Computed values

PtAg₃ in P4/mmm, No. 123 was studied in r²SCAN, where its bare conduction-electron plasma energy Ep equals 7.26 eV, its lowest bare plasma energy over all polarisations equals 6.45 eV, its −ε1/ε2 at 633 nm equals 0.77, its solar absorptance αs (opaque) equals 27 %, its luminous transmittance T_lum for a 10 nm thin film equals 34 % and its spectral extent of optical hyperbolicity equals 0.00 eV.
Ba₂SrLaSe₄ in P2/m, No. 10 was studied in r2SCAN+rVV10, where its luminous transmittance T_lum for a 10 nm thin film equals 94 %, its spectral extent of optical hyperbolicity equals 0.00 eV and its average interband dielectric loss factor ε″ over the 800–2500 nm band equals 0.79.
Mg₃AgAu₅ in P6₃/mcm, No. 193 was studied in r²SCAN, where its Ag 4d projected DOS at the Fermi level (states/eV per Ag atom) equals 0.043 and its Au 5d projected DOS at the Fermi level (states/eV per Au atom) equals 0.061.
Within PBEsol, CsKSe in P4/nmm, No. 129 is found to have a formation energy from the elements of -1.09 eV/atom.
CaRu₂Zn₃ in P6/mmm, No. 191 was studied in r²SCAN, where its formation energy from the elements equals -0.13 eV/atom.
Within r²SCAN, RbPbIF2 in Cmcm is found to have a formation energy from the elements of -2.24 eV/atom.
Au₃AlGa₂O₆ in C2/m, No. 12 (fixed Ag₃AlGa₂O₆ cell) was studied in PBEsol (remark: doubtful: the gap is so narrow that the bands may be crossed or inverted), where its calculated band gap Eg equals 0.13 eV.
Within r2SCAN with HSE06 band edges, N on O's site in RbYO2 in R-3m is found to have a transition level ε(+/0) measured from the VBM of 1.42 eV and a donor ionization energy (+/0) of 3.74 eV.
Within HSE06, Cl on O's site in YVO4 in Cmcm (site 8f at 0 0.26 0.06) is found to have a transition level ε(+/0) measured from the VBM of 3.00 eV and a donor ionization energy (+/0) of 1.88 eV.
Within r2SCAN with HSE06 band edges, GaSb(100) with a TaS₂ overlayer (remark: this method failed its lab check) is found to have a Schottky barrier height for electrons of 0.65 eV and a Schottky barrier height for holes of -0.11 eV.
Sb₄O₂S₂TeSe in Cm, No. 8 (under uniaxial strain of -1% in the [010] direction) was studied in rVV10, where its volume equals 24.7 A^3/atom.
LiNi2P2 in I4/mmm was studied in r²SCAN, where its first moment of the normalized lithium partial phonon density of states equals 227 cm⁻¹, its first moment of the normalized nickel partial phonon density of states equals 188 cm⁻¹ and its first moment of the normalized phosphorus partial phonon density of states equals 320 cm⁻¹.
Hf₅VSi₄ in P4/m, No. 83 was studied in r²SCAN, where its maximum ρλ over the transport axes equals 33.6 ×10⁻¹⁶ Ω m².
La8Ag2Ga in C2/m was studied in r²SCAN, where its nearest-neighbour bond length d(La–Ag) equals 3.00 Å and its nearest-neighbour bond length d(La–Ga) equals 3.21 Å.
Within r2SCAN+U, the (201) face of Mg₄NiO₅ in C2/m, No. 12 (half a layer of Ni termination above O, from the bulk band edges) is found to have a surface ionization potential of 5.11 eV.
C₁₀H₁₅AuClOP in P1̄, No. 2 was studied in HSE06, where its calculated lowest direct bandgap equals 4.68 eV, its calculated SOC-corrected band gap equals 4.52 eV and its calculated lowest direct bandgap including spin-orbit interaction equals 4.60 eV.
TlSe-type In₀.₅Ga₀.₅Se was studied in r2SCAN+rVV10, where its magnitude of the Ga quadrupole coupling constant equals 1.07 MHz, its highest nuclear quadrupole resonance frequency of gallium equals 0.536 MHz, its principal component of the electric field gradient at the selenium site equals -12.0 ×10²¹ V/m² and its asymmetry parameter η of the Se EFG tensor equals 0.04.
Within HSE06 with spin–orbit coupling, positive charge carriers (holes) in fergusonite YTaO₄ in C2/c, No. 15 is found to have a maximum power factor divided by relaxation time at 300 K of 8.6 ×10¹⁰ W/(m K² s), a maximum power factor divided by relaxation time at 600 K of 21 ×10¹⁰ W/(m K² s) and a maximum power factor divided by relaxation time at 900 K of 30 ×10¹⁰ W/(m K² s).
Within r²SCAN, SrSb2Te4 in Cmcm is found to have a formation energy from the elements of -0.59 eV/atom.
KH(110) [Fm3̄m] grown on CuInS₂(110) [I4̄2d] was studied in r2SCAN+rVV10, where its W_sep equals 1.18 J/m2, its shortest interatomic distance across the interface equals 1.62 Å and its dipole potential step across the interface equals -3.29 eV.
Within r2SCAN with spin–orbit coupling, YInSe2 in R3m is found to have a band gap Eg including spin-orbit coupling (r2SCAN) of 0.71 eV.
Within PBEsol, Fe₂Al₃ in P3̄m1, No. 164 (remark: not the ground state) is found to have a stiffness matrix element C13 of 41.46 GPa, a stiffness matrix element C33 of 279.7 GPa, a stiffness matrix element C44 of 65.42 GPa, a largest local spin magnetic moment μ_spin of 1.684 μ_B, an E_MCA (positive: easy axis, negative: easy plane) of 0.094 meV per atom and a magneto-crystalline anisotropy energy (MAE) per volume (positive values favour an easy axis) of 1.068 MJ/m³.
As measured, NiCl2 (R-3m) has a bulk modulus of 25.3 GPa. Within optPBE-vdW, NiCl₂ in P2₁/c, No. 14 is found to have a bulk elastic modulus of 22 GPa.
Within HSE06+BSE, ilmenite-type CuVO3 in R-3 is found to have a binding energy Eb of the lowest-energy direct exciton of 0.153 eV, an energy of the first bright exciton of 1.635 eV and a photon energy at which the absorption coefficient reaches 10 μm⁻¹ of 1.533 eV.